Simulation summary

La10Ru7Rh3Si10 [P-4m2] by r2SCAN → volume of the conventional unit cell 645.3 Å³, number of atoms in the cell 30
Ca3Ag3AuP2 [P-62m] by r2SCAN → volume of the conventional unit cell (9 atoms) 186.4 Å³